DFT results

LiBiO3 (space group R3c) was studied in r2SCAN, where its net magnetization equals 0.00 μB per atom.

Ba2Ca2BiPO (space group I4mm, no. 107) (for T = 300 K) was studied in r²SCAN+rVV10, where its single-grain lattice thermal conductivity κl (a axis, 100 nm grain) equals 2.4 W/(m K), its b-axis κph within one 100 nm crystallite equals 2.4 W/(m K) and its phonon thermal conductivity in the c direction inside one 100 nm grain equals 0.74 W/(m K).

Within r²SCAN+rVV10, 1T-CrS2 is found to have a S quadrupolar coupling constant CQ (absolute value) of 2.18 MHz and a frequency of the uppermost S NQR line of 1.09 MHz.

CaZrGeO5 (space group C2/c, no. 15) ((001) biaxial strain, ε = -0.8%) was studied in MS-B86bl, where its calculated energy gap equals 4.34 eV.

Fe2Ir3Zn (space group P4/mmm, no. 123) was studied in r2SCAN, where its mean atoms-in-molecules (AIM) basin volume for Fe equals 9.2 Å^3, its mean atoms-in-molecules (AIM) basin volume for Ir equals 17.8 Å^3 and its mean atoms-in-molecules (AIM) basin volume for Zn equals 9.8 Å^3.

Within MACE-MPA-0 (machine-learned potential), CoPtCu3Al3 (space group P4mm, no. 99) (remark: without LO-TO splitting) is found to have an ω_max(Γ) of 336 cm⁻¹.

Fr2NaNpCl6 (space group Fm-3m) was studied in r²SCAN+U, where its mean atoms-in-molecules (AIM) basin volume for Fr equals 44.8 Å^3, its mean atoms-in-molecules (AIM) basin volume for Na equals 9.0 Å^3, its mean atoms-in-molecules (AIM) basin volume for Np equals 20.6 Å^3 and its mean atoms-in-molecules (AIM) basin volume for Cl equals 35.4 Å^3.

Within r²SCAN+rVV10 with HSE06 band edges, an As vacancy (V_{As}) in In8As7P (space group F-43m, no. 216) (Wyckoff site 4a, x = 0, y = 0, z = 0) (remark: further charges may be stable) is found to have a donor level (1+/0) above Ev of 0.53 eV and a donor level (1+/0) below Ec of 0.00 eV.

Within PBEsol, Ti2Ta3 (space group R-3m) is found to have a calculated energy gap of 0.00 eV.

BeMgGe2As4 (space group I-42m, no. 121) was studied in PET-MAD-S 1.6 (machine-learned potential), where its C44 equals 46.72 GPa, its polycrystalline Poisson's ratio ν (Hill average) equals 0.267, its longitudinal sound speed in the polycrystalline material equals 4.939 km s⁻¹, its polycrystalline shear wave velocity equals 2.786 km s⁻¹ and its Debye temperature (elastic) equals 327.9 K.

Mg on Al's site in Cu2Al2TeSe3 (space group C2) was studied in HSE06, where its acceptor level (0/1-) above Ev equals 0.08 eV and its acceptor level (0/1-) below Ec equals 2.01 eV.

Within r²SCAN+rVV10, Sr2RhIr (space group Cm, no. 8) is found to have a calculated SOC-corrected band gap of 0.00 eV.

Within r²SCAN+rVV10, Sr4SbNTe (space group Cmcm, no. 63) is found to have an elastic shear modulus of 28.3 GPa, a Young modulus of 69.7 GPa, a Poisson's ratio of 0.23, a D_calc of 4.71 g/cc, an incompressibility K of 43.6 GPa and an elastic anisotropy (universal index) of 0.33.

Within r2SCAN, BaPdN (space group P42/mmc, no. 131) is found to have a reflectivity at 450 nm of 20 %, a reflectivity at 550 nm of 19 %, a reflectivity at 633 nm of 24 % and a reflectivity at 650 nm of 25 %.

CaAg8Mg15Ga8Te32 (space group I-4) was studied in HSEsol, where its cell volume per atom equals 31.7 Å3/atom.

LiBaCu2P2 (space group P-3m1) was studied in r2SCAN, where its electronic density of states at the Fermi level N(EF) equals 0.41 per eV per atom.